Ga4Au4Rb [I4/m] by DFT-r2SCAN -> atomic volume 21.6 Å^3/atom
ZrCo4Ag [F-43m] by r²SCAN+SOC -> magnetization due to electron spin 0.85 T
NiPrO3 [R-3c] by DFT-HSE06 (remark: 4f moments left out) -> largest sphere-integrated Ni moment magnitude 1.18 μ_B
wurtzite ZnO [P63mc], Al on Zn's site next to N on O's site by DFT-HSE06 -> pair binding energy for Fermi level in the middle of the gap (positive = bound) 0.57 eV, pair binding energy for Fermi level at the conduction band minimum (positive = bound) 0.70 eV, pair binding energy for neutral pair from neutral constituents (positive = bound) 1.84 eV
γ-Y2Si2O7, Y self-interstitial (Y_{i}) by r²SCAN with HSE06 band edges (remark: further charges may be stable) -> (+3/+2) triple donor level above the valence band 4.03 eV, (+3/+2) triple donor level below the conduction band 2.70 eV, (+2/+1) double donor level above the valence band 5.05 eV, (+2/+1) double donor level below the conduction band 1.67 eV
Sc2S3 [P-1] by DFT-r2SCAN -> pressure coefficient of the band gap dE_g/dP -36.1 meV/GPa, theoretical change in band gap per unit volumetric strain 2.30 eV, theoretical direct band gap deformation potential ∂E_g,dir/∂ln V 0.92 eV, B 63.7 GPa
HoHO [F-43m] by DFT-r2SCAN -> Ho-projected ⟨ω_ph⟩ 139 cm-1, O-projected ⟨ω_ph⟩ 398 cm-1, H-projected ⟨ω_ph⟩ 1129 cm-1
TiHf2Se4Te2 [Cm] by rev-vdW-DF2 -> formation enthalpy -1.10 eV atom⁻¹